Zn2SnSe4 in I-42m, No. 121 was studied in r2SCAN+rVV10 shifted to the HSE06 gap, where its static index of refraction (electronic only) equals 2.66, its electronic dielectric constant equals 7.05, its refractive index n (λ = 589 nm) equals 3.05, its long-wavelength birefringence equals 0.039, its birefringence at a wavelength of 589 nm equals 0.086 and its direct optical absorption onset E_onset at 1 μm⁻¹ equals 2.00 eV.